Simulation summary

| Crystal | Symmetry | Case | Method | Computed bandgap energy [eV] |
|---|---|---|---|---|
| Ba<sub>x</sub>Ca<sub>1−x</sub>O (x = 0.492) | Fm-3m | statistically disordered mixed crystal | HSE06 | 3.90 |
| MgHg<sub>3</sub>S<sub>4</sub> | I-42m | - | HSE06 | 1.37 |